At the r2SCAN level, the 99Ru Mössbauer parameters of Ti$_5$NbRu$_4$ (space group P4/mmm, tetragonal) shows a mean isomer shift against Ru metal of 0.04 mm/s.
According to r²SCAN+rVV10, C$_{26}$H$_{28}$Cl$_2$CuN$_4$Se$_4$ (space group P$\bar{1}$, triclinic) has an energy above hull of 229 meV/atom, a cohesive energy of 4.68 eV/atom and a density of 2.01 g/cm³.
According to r2SCAN, mu-Ta$_7$Co$_6$ (remark: without LO-TO splitting) has a highest zone-center phonon frequency of 324 cm⁻¹.
According to r²SCAN+rVV10 with HSE06 band edges, H$_\text{i}$ in As$_2$Se$_3$ (space group P$\bar{1}$, triclinic) (Δμ at the growth limit of lowest defect ΔH$_f$) has a formation energy with Fermi level at valence band top (charge +1) of 0.72 eV, a formation energy with Fermi level at valence band top (charge 0) of 1.86 eV and a formation energy with Fermi level at valence band top (charge -1) of 2.62 eV.
According to r²SCAN+rVV10, Ra$_3$P$_2$S$_8$ (space group P$\bar{3}$m1, trigonal) has a hole mass (in the ab plane) of 0.76 m_e and a hole mass (along c) of 14 m_e.
According to r2SCAN, ZrSi2 (space group Cmcm) has an electron phonon coupling lambda of 0.23, a three lowest branches share of lambda of 20 %, a superconducting temperature of 0.00 K, a superconducting temperature anisotropic of 0.00 K, a Sommerfeld coefficient with phonon enhancement of 1.8 mJ/(K² mol of formula units) and a states of both spins at Fermi level of 0.21 per eV per atom.
At the r2SCAN level, Ba$_2$Sr$_5$Ca$_4$ (space group C2/m, monoclinic) shows an electrons per atom (filled shells, Ba 5p) of 6.0 and a band centre from the Fermi level (filled shells, Ba 5p) of -14.54 eV.
At the r2SCAN level, Sc2TiN3 (space group I4/mmm) shows a unscreened plasma energy of free electrons of 4.99 eV, a lowest plasmon of 1.58 eV, a width of clear window above plasmon of 0.00 eV, a sunlight absorbed by an opaque piece of 55 %, a daylight through a 10 nm film of 70 % and a width of hyperbolic range of 0.00 eV.
According to r2SCAN, Ca$_2$Cu$_4$Ga$_3$Ge (space group P$\bar{4}$m2, tetragonal) has an interband ε2 (3 eV) of 5.1 and an interband ε2 (5 eV) of 6.9.
At the HISS level, Ca$_2$Zn$_3$Al (space group Cm, monoclinic) shows a calculated band gap of 0.00 eV.
According to r²SCAN+U, CrOF (space group P2$_1$/c, monoclinic) has a mean Bader basin volume (Cr) of 7.9 Å³, a mean Bader basin volume (O) of 11.9 Å³ and a mean Bader basin volume (F) of 11.5 Å³.
At the r²SCAN+rVV10 level, K$_2$MgSn$_2$S$_6$ (space group C2/m, monoclinic) (300 K) shows a frequency below which heat is carried in 100 nm grains (50%) of 59 cm-1 and a frequency below which heat is carried in 100 nm grains (90%) of 203 cm-1.
According to PBEsol, VMnGa$_2$ (space group F$\bar{4}$3m, cubic) has a volume of 12.6 Å³ per atom.
According to r2SCAN, Sc8Ga2Si (space group C2/m) has a states at the Fermi level per eV per atom of its element (Sc 3d) of 0.76, a states at the Fermi level per eV per atom of its element (Ga 4s) of 0.009, a states at the Fermi level per eV per atom of its element (Ga 4p) of 0.14 and a states at the Fermi level per eV per atom of its element (Si 3p) of 0.12.
At the r2SCAN level, Ni3Pt2Au (space group P4/mmm) shows a density of 15.7 g/cm³.
At the r2SCAN level, neutral V$_\text{Mn}$ in Nb$_5$Mn (space group P4/mmm, tetragonal) (24-atom host supercell) shows a mean outward shift of the defect site's first shell of neighbours of -0.021 Å and a largest shift of a host atom of 0.046 Å.
At the r2SCAN level, K2TiOs3O12 (space group C2) shows a cohesive energy with spin-orbit coupling of 5.19 eV/atom.
At the HSE06 level, SrMg$_2$(AsO$_4$)$_2$ (space group P$\bar{1}$, triclinic) shows an electronic permittivity of 2.80, a refractive index of 1.67, a birefringence of 0.030, a reflectance below the gap of 0.064 and an electronic polarisability of 15.0 Å³ per formula unit.
At the r2SCAN level, TbNiB4 (space group I4/mmm) (remark: metallic, and in good metals electrons carry most of the heat) shows a bulk over shear modulus of 1.31, a longitudinal sound speed of 7.45 km/s, a transverse sound speed of 4.58 km/s, a mean sound speed of 5.05 km/s, a Debye temperature of 698 K and a minimum lattice thermal conductivity of 2.0 W/(m K).
According to r²SCAN with HSE06 band edges, V$_\text{O}$ in B-Ta$_2$O$_5$ (space group C2/c, monoclinic) (Wyck. 8f, x/a = 0.11, y/b = 0.45, z/c = 0.97) (remark: further charges may be stable) has a transition level above valence band (+2/+1) of 3.84 eV and a transition level below conduction band (+2/+1) of 0.86 eV.
According to r²SCAN+rVV10, La$_4$GeS$_2$ (space group Cmcm, orthorhombic) has an electrons per atom (filled shells, La 5d) of 2.1, a band centre from the Fermi level (filled shells, La 5d) of -2.24 eV, an electrons per atom (filled shells, La 4f) of 0.1, a band centre from the Fermi level (filled shells, La 4f) of -2.06 eV, an electrons per atom (filled shells, Ge 4s) of 1.4 and a band centre from the Fermi level (filled shells, Ge 4s) of -7.77 eV.
According to r²SCAN+rVV10 with HSE06 band edges, F$_\text{O}$ in Cs$_2$O$_2$ (space group Immm, orthorhombic) (remark: further charges may be stable) has a transition level above valence band (0/-1) of 1.10 eV and a transition level below conduction band (0/-1) of 2.12 eV.
According to r²SCAN+rVV10, Ca$_5$Sb$_2$As$_2$ (space group Cmce, orthorhombic) has a calculated least direct gap of 0.78 eV and a calculated band gap with spin-orbit coupling of 0.44 eV.
According to r2SCAN, YZn3As3 (space group Pnma) has a nearest neighbours (Zn–As) of 2.45 Å and a nearest neighbours (Y–As) of 2.93 Å.
According to r²SCAN+U, LaYCo$_2$O$_6$ (space group Pmc2$_1$, orthorhombic) has a distance to the next conduction band of 0.00 eV and a hole mass of 7.2 m_e.
At the r2SCAN level, Pd$_2$CuAg (space group P4/mmm, tetragonal) shows a plasma frequency of 6.50 eV, a rms Fermi velocity of 7.34 ×10⁵ m/s, a resistivity times mean free path of 9.45 ×10⁻¹⁶ Ω m², a lowest plasma frequency of 5.98 eV, a highest plasma frequency of 6.74 eV and a resistivity times mean free path along best axis of 8.27 ×10⁻¹⁶ Ω m².
According to HSE06 + SOC, the AlAs/In$_{0.8125}$Al$_{0.0625}$Ga$_{0.125}$P interface on a (001) In$_{0.8125}$Al$_{0.1875}$P substrate has an electron barrier from the first layer into the second of -0.216 eV, a hole barrier from the first layer into the second of 0.0480 eV, a calculated first layer's gap of 1.77 eV and a calculated second layer's gap of 1.60 eV.
At the r2SCAN level, La$_3$Pd$_2$Cu (space group P2$_1$/m, monoclinic) shows a states at the Fermi level per eV per atom of its element (La 5d) of 1.04, a states at the Fermi level per eV per atom of its element (La 4f) of 0.093, a states at the Fermi level per eV per atom of its element (Pd 4d) of 0.11 and a states at the Fermi level per eV per atom of its element (Cu 3d) of 0.070.
According to HSE06, Ti$_\text{Ta}$ in LuTaO$_4$ (space group I4$_1$/a, tetragonal) has a transition level above valence band (+1/-1) of 1.12 eV, a transition level below conduction band (+1/-1) of 4.89 eV, a transition level above valence band (-1/-2) of 4.68 eV and a transition level below conduction band (-1/-2) of 1.33 eV.
At the r²SCAN+rVV10 level, NiSi (001) deposited on Cu$_2$HgGeS$_4$ (103) shows a shortest distance across of 2.19 Å and an interface dipole of -0.409 eV.
At the r²SCAN with HSE06 band edges level, V$_\text{As}$ in chernovite-(Y) (YAsO$_4$) (remark: further charges may be stable) shows a unpaired electrons (charge +2) of 1, a unpaired electrons (charge +1) of 0.00, a unpaired electrons (charge 0) of 1, a unpaired electrons (charge -1) of 0.00 and a unpaired electrons (charge -3) of 0.00.
According to r2SCAN, Ra2YbNbO6 (space group Fm-3m) has a site moments (Yb) of 0.93 μB.